{"formula": "La2BiSb2 (lanthanum bismuth antimonide)", "sg": "Immm, #71", "xc": "TM", "remark": "doubtful: it includes the strain energy of another functional's geometry", "formation energy [eV/atom]": -1.02}
{"formula": "Y-Sc-Mg compound Y3Sc2Mg3", "sg": "Immm, #71", "xc": "r2SCAN", "formation energy [eV/atom]": -0.05}
{"formula": "Ba12TiRu3O28", "sg": "P1", "xc": "r2SCAN", "formation energy [eV/atom]": -2.10}
{"formula": "NaBiW2O8", "sg": "I-4", "xc": "SCAN", "remark": "doubtful: it includes the strain energy of another functional's geometry", "formation energy [eV/atom]": -2.13}
{"formula": "stannic selenite", "sg": "Pa-3, #205", "xc": "r2SCAN", "formation energy [eV/atom]": -1.14}
{"formula": "RbAuH2 (rubidium gold hydride)", "sg": "R-3m, #166", "xc": "r²SCAN+D3(BJ)", "formation energy [eV/atom]": -0.25}
{"formula": "HfTaB4 (hafnium tantalum boride)", "sg": "P6/mmm, #191", "xc": "TM", "formation energy [eV/atom]": -0.95}
{"formula": "Hf-Co-Ga compound Hf3Co4Ga", "sg": "P4/mmm, #123", "xc": "BLYP", "remark": "doubtful: it includes the strain energy of another functional's geometry", "formation energy [eV/atom]": -0.29}
{"formula": "RbKSiSeS2", "sg": "C2/m, #12", "xc": "r²SCAN+rVV10", "formation energy [eV/atom]": -1.26}
{"formula": "Ti3V3C5N", "sg": "P4/mmm", "xc": "MACE-MPA-0 (machine-learned potential)", "formation energy [eV/atom]": -0.82}
{"formula": "LaAuSi2 (lanthanum gold silicide)", "sg": "Cmcm, #63", "xc": "r2SCAN", "formation energy [eV/atom]": -0.70}
{"formula": "Ir7Ga3", "sg": "C2/m", "xc": "r2SCAN", "remark": "doubtful: it includes the strain energy of another functional's geometry", "formation energy [eV/atom]": -0.05}
{"formula": "Ga2Al2N3P", "sg": "R3m, #160", "xc": "SG4", "remark": "doubtful: it includes the strain energy of another functional's geometry", "formation energy [eV/atom]": -0.64}
{"formula": "CsReF6 (cesium rhenium fluoride)", "sg": "R-3m, #166", "xc": "r2SCAN", "formation energy [eV/atom]": -2.58}
{"formula": "Sb2AlP2As", "sg": "I4/mmm", "xc": "r2SCAN", "formation energy [eV/atom]": 0.03}
{"formula": "Be2GaAl5Si2N10", "sg": "P21, #4", "xc": "r2SCAN", "formation energy [eV/atom]": -1.41}
{"formula": "Ba2SiO2S2", "sg": "P21/m, #11", "xc": "r2SCAN", "formation energy [eV/atom]": -2.57}
{"formula": "Mg-Ta-Pt compound MgTaPt2", "sg": "Pmm2, #25", "xc": "LDA", "remark": "doubtful: it includes the strain energy of another functional's geometry", "formation energy [eV/atom]": -0.69}
{"formula": "Ni-Rh-Zn compound NiRh3Zn4", "sg": "P4/mmm, #123", "xc": "r2SCAN", "formation energy [eV/atom]": -0.40}
{"formula": "Pt7I8Br6", "sg": "Cmce, #64", "xc": "r2SCAN", "formation energy [eV/atom]": -0.24}
{"formula": "Ce2Ni5Ga5", "sg": "Pmmm", "xc": "r2SCAN", "formation energy [eV/atom]": -0.54}
{"formula": "NbSeS", "sg": "C2/m", "xc": "r²SCAN+rVV10", "remark": "doubtful: it includes the strain energy of another functional's geometry", "formation energy [eV/atom]": -1.11}
{"formula": "Ba-Hf-Au-Ga compound BaHfAu2Ga2", "sg": "P-6m2, #187", "xc": "SCAN+rVV10", "formation energy [eV/atom]": -0.82}
{"formula": "Zr3Ti3Ge2Si", "sg": "P-62m, #189", "xc": "r²SCAN+SOC", "formation energy [eV/atom]": -0.86}